Calculated properties

Ti3Mo2Au3C4 (space group P-3m1) by DFT-r2SCAN -> shear elastic modulus 80 GPa, Young's modulus 212 GPa
HgCd4Te5 (space group R3m) by HSE06 with spin–orbit coupling -> intrinsic carrier concentration at 600 K 5e+15 per cm³, intrinsic carrier concentration at 900 K 1.2e+17 per cm³
triclinic C$_{44}$H$_{34}$N$_2$O$_6$ (space group P-1, #2) by rVV10 -> ΔH$_f$ -0.2 eV per atom
tetragonal Zn$_3$GaS$_4$Cl (space group P-4, #81) by r2SCAN+rVV10 -> mean atomic volume 21 A^3/atom
monoclinic Ca$_2$Ni$_3$O$_8$ (space group C2/m, #12) by r2SCAN+U -> highest polar LO phonon frequency 725 cm^-1
orthorhombic Y$_4$O$_4$S$_3$ (space group Amm2, #38) by DFT-r2SCAN -> Y-projected mean phonon frequency 185 cm^-1, O-projected mean phonon frequency 430 cm^-1, S-projected mean phonon frequency 221 cm^-1
cubic Co$_7$NiSi$_{16}$ (space group Fm-3m, #225) by DFT-r2SCAN -> mean atomic volume 13 A^3/atom
monoclinic La$_6$SeS$_5$ (space group C2/m, #12) by DFT-HSE06 -> calculated E$_{gap}$ 0.0 eV